Simulation summary

With LDA+U, we obtain for AsVO₄ [#63] (remark: other calculations of this phase find no net moment) a total magnetic moment per formula unit of 2.00 μB.